Formula & Symmetry & Method & Bare intraband plasma frequency ħω_p [eV] & Smallest principal Drude plasma energy ħω_p [eV] & Lowest plasmon energy [eV] & Quasi-static Q_LSPR (−ε_1/ε_2) at 633 nm & Solar energy absorption of an opaque layer [%] & Daylight transmittance of a 10 nm film [%] \\
\hline
Ta₅W₄Zn & P4/mmm, tetragonal & r²SCAN & 4.98 & 2.83 & 23.04 & 0.01 & 39 & 20 \\
LaYPd₅Si₂ & P4/mmm, tetragonal & r²SCAN & 3.41 & 3.19 & 12.83 & 0.07 & 42 & 20 \\